DFT results

Compound & Symmetry & Functional & Remark & Result \\
\hline
ScTi4Ni4CuGe5 & Imm2 & HSE06 & - & unit cell volume (Z = 2) 455.4 Å³ \\
Ce2Ni3OsSi4 & P-4m2 & r2SCAN & - & unit cell volume (Z = 1) 156.3 Å³ \\
ReMoS4 & P-6m2 & rev-vdW-DF2 & - & unit cell volume (6 atoms) 105.8 Å³ \\
GdGaAl & P63/mmc & r2SCAN & - & unit cell volume (Z = 2) 131.0 Å³ \\
Re7Fe & Fm-3m & r2SCAN & doubtful & unit cell volume 458.5 Å³; number of atoms in the cell 32 \\
CuI & R3m & r2SCAN & - & unit cell volume (hexagonal axes, 24 atoms) 650.9 Å³ \\
VSi & Pnma & PBE & - & unit cell volume 106.5 Å³; number of atoms in the cell 8 \\
ordered K0.5Na0.5LaVO4 & P21/m & r2SCAN & - & unit cell volume 373.0 Å³; number of atoms in the cell 28 \\
GaAlB2P4 & Amm2 & vdW-DF2 & - & unit cell volume (16 atoms) 267.9 Å³ \\
γ-Mg2GeO4 & - & rigid-ion Morse (force field) & - & unit cell volume (56 atoms) 580.6 Å³ \\
InAl2Sb3 & P1 & r2SCAN & - & unit cell volume 375.0 Å³; number of formula units Z 2 \\
alpha-Sn & Fd-3m & r2SCAN & - & unit cell volume (8 atoms) 282.9 Å³ \\
Hf10In3Sb3 & P-62m & r2SCAN & - & unit cell volume (16 atoms) 347.8 Å³; volume per atom 21.74 Å³ \\
Bi2FeGaO6 & R3 & r2SCAN+U & - & unit cell volume (hexagonal axes) 371.1 Å³; number of atoms in the cell 30 \\
ZrTiS4 & Cmmm & PBEsol & - & unit cell volume 249.8 Å³; number of formula units Z 2; volume per atom 20.81 Å³ \\
CsTl2MgCl5 & Immm & r2SCAN+rVV10 & - & unit cell volume (18 atoms) 540.7 Å³ \\
Fe4RuSi5 & R-3m & r2SCAN & - & unit cell volume (hexagonal axes, 60 atoms) 639.0 Å³ \\
Gd2Fe6Be11 & R-3m & r2SCAN & - & unit cell volume (hexagonal axes) 644.7 Å³; number of atoms in the cell 57 \\
MgZrO3 & Cm & vdW-DF2 & - & unit cell volume (Z = 6) 388.6 Å³; volume per atom 12.95 Å³ \\
W2S3Se & P3m1 & PET-OMAD-S+D3(BJ) (machine-learned potential) & - & unit cell volume 102.4 Å³; number of formula units Z 1 \\
KSn2Br5 & I4/mcm & r2SCAN+rVV10 & - & unit cell volume 984.6 Å³; number of formula units Z 4 \\
InAsTe3 & R3m & r2SCAN+rVV10 & - & unit cell volume (hexagonal axes, Z = 3) 445.9 Å³ \\
Hf2CSn MAX phase & P63/mmc & PBEsol & - & unit cell volume (Z = 2) 135.6 Å³ \\
Hf4SnBN4 & I4/m & r2SCAN & - & unit cell volume (Z = 2) 248.9 Å³; volume per atom 12.44 Å³ \\